LiHg2I (Cmcm)
functional: r2SCAN+rVV10
E_hull: 81 meV atom⁻¹
cohesive energy (E_coh): 1.74 eV per atom
total density of states (TDOS) at EF: 0.10 per eV per atom
bare Sommerfeld coefficient: 0.92 mJ/(mol K²)
calculated density: 7.90 g cm⁻³
formation enthalpy with spin-orbit coupling: -0.586 eV per atom

NaPd6InO8 (Pm-3)
functional: DFT-r2SCAN
E_hull: 17 meV atom⁻¹
cohesive energy (E_coh): 4.08 eV per atom
total density of states (TDOS) at EF: 0.15 per eV per atom
bare Sommerfeld coefficient: 5.8 mJ/(mol K²)
calculated density: 7.94 g cm⁻³